Calculated properties

[r²SCAN] Nb-Mo-Sn compound NbMoSn2 (No. 65): volume of the unit cell = 4094 Å³, number of atoms in the cell = 160, volume per atom = 25.59 Å³
[r²SCAN] barium titanium palladium arsenide (BaTi2PdAs4) (No. 2): unit cell volume = 1325 Å³, number of formula units Z = 8
[PBEsol] Zr2Fe7 (C2/m): unit cell volume = 236.4 Å³, number of formula units Z = 2, volume per atom = 13.13 Å³
[LAK] Ru-Pt compound Ru3Pt (No. 25): unit cell volume (4 atoms) = 58.04 Å³
[r²SCAN] Mg2SeTe (No. 156): volume of the unit cell (4 atoms) = 119.2 Å³, volume per atom = 29.79 Å³
[TM] ZnBi2TiO6 (R3): cell volume (hexagonal axes) = 379.0 Å³, number of formula units Z = 3
[rSCAN] Ba-Zn-Ga compound BaZnGa (No. 187): unit cell volume (Z = 1) = 86.39 Å³
[PBE] titanium tantalum gallium carbide (TiTaGaC) (No. 62): cell volume = 224.8 Å³, number of formula units Z = 4
[r²SCAN] TlBiHf2O6 (Pmc21): conventional cell volume (Z = 2) = 286.2 Å³
[SG4] platinum iridium germanide (Pt2IrGe) (No. 69): unit cell volume (Z = 8) = 469.1 Å³
[r²SCAN] Cu2AsSe3 (No. 43): cell volume = 2141 Å³, number of formula units Z = 16, volume per atom = 22.30 Å³
[SevenNet-l3i5 (machine-learned potential)] PbRuO3Te (Amm2): cell volume V = 233.1 Å³, number of atoms in the cell = 12